compound, symmetry, functional, theoretical band-gap energy [eV]
Ag2SiTe3, Cc, hybrid DFT (HSE06), 1.06
orthorhombic TiMoPtNi, "Pmmm, orthorhombic", DFT-LDA, 0.00
cubic Ru2Si, "Fm-3m, cubic", MS-B86bl, 0.00
cubic MnFe, "Pm-3m, cubic", PBEsol+SOC, 0.00